Ni12In2AlTe2 [I4mm, #107]
functional: r²SCAN
area-averaged γ of the equilibrium crystal shape (ECS): 0.67 J m⁻²
largest {hkl} Wulff area fraction: 70 %
ECS flatness: 4.83
Wulff shape elongation: 1
sphericity of the Wulff shape: 0.64
nanoparticle formation energy (size 5 nm): -0.055 eV/atom

ZrRuC [P-62m, #189]
functional: r²SCAN
n(Zr 4d) per atom summed over filled states: 2.9
centroid of the occupied Zr 4d PDOS (EF = 0): -3.62 eV
n(Ru 4d) per atom summed over filled states: 7.1
centroid of the occupied Ru 4d PDOS (EF = 0): -3.38 eV
n(C 2p) per atom summed over filled states: 3.3
centroid of the occupied C 2p PDOS (EF = 0): -4.37 eV

Au2InBi [P4/mmm, #123], uniaxial strain ε = -2.25% along [100]
functional: WC
D(E) averaged from about 0.2 eV below to about 0.2 eV above EF: 0.440 states/eV per atom

half-Heusler ErPdSb
functional: r²SCANh
modulus of elasticity in shear (isotropic): 51.9 GPa
isotropic modulus of elasticity E: 133 GPa
ν (polycrystalline): 0.283
elastic tensor component C11: 163 GPa
elastic tensor component C12: 72.1 GPa
elastic tensor component C13: 72.1 GPa
expt.: Young's modulus 123 GPa (half-Heusler, polycrystal, PEM)

Cs2NaCaCl5 [Cmc21]
functional: r²SCAN+rVV10 shifted to the HSE06 gap
n(0): 1.62
high-frequency dielectric constant: 2.64
n at 589 nm: 1.64
birefringence Δn at long wavelengths: 0.016
birefringence value (Δn) at λ = 589 nm: 0.017
νd: 48

Ag2Al6As3PTe4 [Fmm2]
functional: GGA-PBEsol
calculated bandgap: 0.69 eV

Pb5SnS5Se [Pm, #6]
functional: GGA-PBEsol
average volume per atom: 25.7 Å3/atom

HfZr3Mo2Si4 [Cm, #8]
functional: GGA-PBEsol
formation enthalpy: -0.86 eV/atom

Ti2NbV [F-43m]
functional: r²SCAN
colour parameter L*: 75
a*: 1
CIE b*: -1
chroma C*: 1

MoMnGaC [P63mc, #186]
functional: r²SCAN
average Bader volume per Mo atom: 13.6 Å3
average Bader volume per Mn atom: 10.0 Å3
average Bader volume per Ga atom: 16.2 Å3
average Bader volume per C atom: 9.4 Å3

4H-SiC, Al-Cl pair (Al_Si–Cl_C)
functional: r²SCAN
transition level ε(2+/+) measured from the VBM: 1.69 eV
transition level ε(+/0) measured from the VBM: 2.06 eV
acceptor ionization energy (0/-): 2.43 eV
transition level ε(-/2-) measured from the VBM: 2.70 eV

Si2HCl5 [P21/c], +1.2% uniaxial strain along [001]
functional: HSE06+D3
length of lattice vector a: 7.409 Å
unit-cell edge length b: 12.70 Å
unit cell dimension c: 10.28 Å
ρ: 1.692 g/cm3
mean nearest-neighbour (NN) spacing: 1.893 Å
shortest Cl–neighbor distance in the first coordination shell: 2.031 Å

Ti3SnO8 [Immm, #71]
functional: r²SCAN
n(O 2p) per atom summed over filled states: 4.9
occupied O 2p band centre relative to the VBM: -2.71 eV

YPt3(100) (Pm-3m)/rhodium(100) (Fm-3m) stack
functional: r²SCAN+rVV10
ideal work of separation: 4.64 J m⁻²
minimum distance across the interface d_min: 2.69 Å
work function difference (YPt3 minus Rh): 0.130 eV

SrMg14NiO16 [P4/mmm, #123]
functional: r²SCAN+U
net magnetic moment μ: 0.00 μB per atom

MnP-type FeP [Pnma], (101) surface, ending in P over P and 2 Fe
functional: r²SCAN
workfunction: 5.08 eV